Within PET-OMat-S (machine-learned potential), TiVCr$_{2}$N$_{4}$ (Pmm2) is found to have a volume of the conventional unit cell of 70.95 Å³, a number of formula units Z of 1 and a volume per atom of 8.868 Å³. Hg$_{6}$S$_{2}$SeTe$_{3}$ (Cm) was studied in SevenNet-0 (machine-learned potential), where its volume of the conventional unit cell equals 778.4 Å³ and its number of atoms in the cell equals 24. CaIn2SrCl6 (R3) was studied in PET-OMAD-S (machine-learned potential), where its volume of the conventional unit cell (hexagonal axes) equals 928.4 Å³, its number of atoms in the cell equals 30 and its volume per atom equals 30.95 Å³. V$_{2}$IrNi$_{2}$Si$_{4}$ (P3m1) was studied in PBEsol, where its cell volume equals 126.6 Å³ and its number of atoms in the cell equals 9. Within r2SCAN+D3(BJ), Cd3HgSeTe3 (R3m) is found to have a unit cell volume (hexagonal axes) of 793.9 Å³, a number of formula units Z of 3 and a volume per atom of 33.08 Å³. Within PBEsol, Mn3Si (Fm-3m) (remark: doubtful) is found to have a unit-cell volume (16 atoms) of 172.4 Å³. Nd$_{3}$BaN (Pm$\bar{3}$m) was studied in PET-OMat-S (machine-learned potential), where its unit cell volume equals 147.1 Å³ and its number of atoms in the cell equals 5. Within PBEsol, Ta$_{2}$WSi$_{3}$C$_{6}$ (P3m1) is found to have a cell volume V of 142.8 Å³ and a number of formula units Z of 1. Within PW91, BaPbHf$_{2}$O$_{6}$ (P4/mmm) is found to have a volume of the unit cell of 145.3 Å³ and a number of formula units Z of 1. Within r2SCAN, GaAl$_{2}$P$_{2}$Sb (P3m1) is found to have a conventional cell volume of 139.3 Å³, a number of formula units Z of 1 and a volume per atom of 23.21 Å³. BaSrSnS4 (Ama2) was studied in PBEsol, where its unit cell volume equals 776.9 Å³ and its number of atoms in the cell equals 28. ZnBi$_{2}$SnO$_{6}$ (R3) was studied in LDA+U, where its unit-cell volume (hexagonal axes, 30 atoms) equals 382.1 Å³. C$_{2}$H$_{8}$NO$_{2}$P (P2$_{1}$/c) was studied in HSE06+D3, where its unit cell volume (Z = 4) equals 463.1 Å³ and its volume per atom equals 8.270 Å³. Ba$_{2}$BiSnO$_{6}$ (Fm$\bar{3}$m) was studied in r2SCAN, where its unit cell volume (Z = 4) equals 617.2 Å³. Within PET-OMAD-S+D3(BJ) (machine-learned potential), TeSe (C2) is found to have a unit-cell volume (12 atoms) of 311.4 Å³. Within r2SCAN, Li$_{2}$BaGa$_{2}$Ge$_{2}$ (R$\bar{3}$m) is found to have a unit cell volume (hexagonal axes, 21 atoms) of 430.5 Å³.